TaWCN (P-6) by GGA-PBEsol -> unit-cell volume (12 atoms) 134.1 Å³
Ni4ZrTi3 (I4/mmm) by SevenNet-l3i5 (machine-learned potential) -> unit-cell volume 461.7 Å³, number of formula units Z 4
Co4GeSi (P-6m2, no. 187) by GGA-PBEsol -> unit-cell volume 64.25 Å³, number of formula units Z 1
N4Pa3 (I-43d, no. 220) by r²SCAN -> unit-cell volume (Z = 4) 384.2 Å³
ordered GaSe0.625S0.375 (P3m1, no. 156) by PBEsol+D3(BJ) -> unit-cell volume (16 atoms) 354.8 Å³
Sc2BiSe (R-3m) by r²SCAN -> unit-cell volume (hexagonal axes) 282.6 Å³, number of formula units Z 3
OsSiTa (Pnma, no. 62) by r²SCAN -> unit-cell volume 177.4 Å³, number of atoms in the cell 12
BaLiN (I4mm, no. 107) by GGA-PBEsol -> unit-cell volume (6 atoms) 112.0 Å³, volume per atom 18.66 Å³